Calculations on rhombohedral C1 Lu2 Se1 (space group R-3m, rhombohedral) with DFT (r2SCAN) yield a net moment of 0.00 μB per formula unit. Calculations on Hf3VC2Si2 (space group P3m1) with HISS (remark: another spin order may be lower) yield a magnetic moment of 1.20 μB per formula unit. With DFT (r2SCAN), we obtain for orthorhombic Co1 Fe5 Ga2 (space group Pbam, orthorhombic) a net moment of 14.28 μB per formula unit. With DFT (r2SCAN), we obtain for orthorhombic Au1 Nb1 Sn1 V5 (space group Pmm2, orthorhombic) (remark: the magnetic order is undecided) a magnetic moment of 1.11 μB/formula unit. With r²SCANh, we obtain for CaFeO4 (space group I41/a) a total spin moment of 0.00 μB per formula unit. Calculations on rhombohedral Cu1 Fe1 Se3 (space group R-3, rhombohedral) with DFT (PBEsol) yield a total spin moment of 0.00 μB/formula unit. With N12, we obtain for Fe2NiGa inverse Heusler alloy a net moment per formula unit of 4.66 μB. With DFT (r2SCAN), we obtain for tetragonal B2 Mo1 Si1 Zr4 (space group I4/mcm, tetragonal) a magnetic moment of 0.00 μB/formula unit. Calculations on CdTi2Si2N5 (space group R-3m) with r²SCAN+rVV10 yield a net magnetic moment per formula unit of 0.00 μB. With TPSS, we obtain for orthorhombic As1 Cr1 Te1 (space group Pca21, orthorhombic) a magnetic moment of 3.0 μB/formula unit. With PBE+U, we obtain for tetragonal Eu9 Mg5 Ni4 (space group P4/mmm, tetragonal) (remark: another spin order may be lower) a net magnetic moment of 66.08 μB per formula unit. With DFT (PBE), we obtain for Sc2Ru3Fe3C2 (space group P-4m2) (remark: another spin order may be lower) a net moment of 2.35 μB/formula unit.